Task: estimate the r²SCAN result for Dy2Be2GeO7 (P-421m) (at 300 K).
Answer: median mean free path (MFP) of heat-conducting phonons 86 nm, median v_g (heat carriers) 3.3 km s⁻¹ and median relaxation time of heat-carrying phonons 22 ps

Task: estimate the r²SCAN result for tetragonal Sn4RhNi (I4/mcm).
Answer: interband ε_2 at 0.5 eV 50, interband ε_2 at 0.75 eV 44, interband ε_2 at 1 eV 35, interband ε_2 at 1.25 eV 35, interband ε_2 at 1.5 eV 32 and interband ε_2 at 2 eV 22

Q: What does r²SCAN give for monoclinic Sc2SrF8 (C2/m)?
A: The dominant Raman mode frequency is 223 1/cm, the integrated intensity of the strongest Raman line as a percentage of the total is 19, the scattering efficiency of the most intense Raman band is 16 ×10⁻⁹ per cm per sr, the Raman efficiency summed over all modes is 86 ×10⁻⁹ per cm per sr and the ⟨ε_∞⟩ is 2.63.

Q: What does r2SCAN + spin-orbit coupling give for n-type carriers in tetragonal ordered GaSb0.5As0.5 (I-42d) (remark: The undoped crystal's own electrons and holes change the coefficient by 10 μV/K or more up to 10¹⁸ per cm³ at 900 K, and the second set's often at heavier doping and lower temperature too. Those values hang on the gap, and on giving electrons and holes the same relaxation time. r2SCAN usually makes a gap too narrow. HSE06 gives these bands a gap of 0.97 eV)?
A: The maximum power factor per unit relaxation time (PF/τ) at 300 K is 12 ×10¹⁰ W/(m K² s), the maximum power factor per unit relaxation time (PF/τ) at 600 K is 39 ×10¹⁰ W/(m K² s) and the maximum power factor per unit relaxation time (PF/τ) at 900 K is 77 ×10¹⁰ W/(m K² s).

Q: What does r2SCAN+rVV10 give for orthorhombic C5H6AgN3O2 (Fdd2)?
A: The hole density-of-states effective mass is 7.7 m₀, the effective density of states in the valence band at 300 K is 5.3e+20 cm⁻³ and the VB1–VB2 splitting is 0.00 eV.

Q: What does r²SCAN give for tetragonal CuZr4Ge (I422)?
A: The ε_1 at 633 nm is -2.8 and the imaginary part of the dielectric function at 633 nm is 16.

Q: What does HSE06 + spin-orbit coupling give for rhombohedral ordered In0.5Ga0.5O (R-3m)?
A: The intrinsic conductivity per unit relaxation time (σ/τ) at T = 300 K is 3.2 ×10¹⁸ per Ω m s, the intrinsic conductivity per unit relaxation time (σ/τ) at T = 600 K is 9.9 ×10¹⁸ per Ω m s and the intrinsic conductivity per unit relaxation time (σ/τ) at T = 900 K is 17 ×10¹⁸ per Ω m s.

Task: estimate the r2SCAN+rVV10 result for face-centered cubic Pt(111) on a cubic Rb2Te(111) substrate, lattice match 2.
Answer: minimum atom–atom distance between film and substrate 2.59 Å and interface dipole Δ 4.47 eV

Task: estimate the GGA-PBEsol result for Zr4InGa (C2/m).
Answer: lowest zone-center optical phonon frequency (negative if imaginary) 69.15 1/cm

Task: estimate the r2SCAN+rVV10 shifted to the HSE06 gap result for orthorhombic Al2Po3 (Imm2).
Answer: calculated energy difference ΔE (absorption onset minus band gap) 0.58 eV, photon energy at which the direct absorption coefficient reaches 10 μm⁻¹ 2.35 eV, α_direct at λ = 589 nm 4.4 per μm and maximum theoretical PV efficiency for a 0.5-micrometer-thick absorber (direct absorption only) 14.0 %

Q: What does r²SCAN give for tetragonal ordered Ni3Sb0.5As0.5 (P4/mmm)?
A: The G is 64.5 GPa, the Young modulus is 173 GPa, the Poisson's coefficient ν is 0.34, the ρ is 9.54 g cm⁻³, the modulus of hydrostatic compression is 176 GPa and the universal anisotropy index A^U is 0.08.

Q: What does r²SCAN give for cubic AlPdSi (F-43m)?
A: The reflectivity for light of wavelength 450 nm is 35 %, the reflectivity for light of wavelength 550 nm is 20 %, the reflectivity for light of wavelength 633 nm is 52 % and the reflectivity for light of wavelength 650 nm is 61 %.